Simulation summary

[r2SCAN+rVV10] C10H4F2 (space group P21/c): mean Bader charge (C) = 0.07 e, mean Bader charge (F) = -0.69 e
[DFT (r2SCAN)] PrY3V4O16 (space group C222): mean electron effective mass = 1.20 m_e